Computed values

| Formula | Symmetry | Case | Theory | Remark | Result |
|---|---|---|---|---|---|
| diamond cubic Si | Fd-3m | Bi on Si's site next to interstitial C | r2SCAN meta-GGA | the host may rearrange around Bi_Si–C_i(0) | binding energy of the complex for (Bi_{Si}-C_{i})× from Bi_{Si}• + C_{i}′ (positive if bound) 0.80 eV |
| MoWS6 | C2/m | - | HISS | - | calculated electronic band gap 0.00 eV |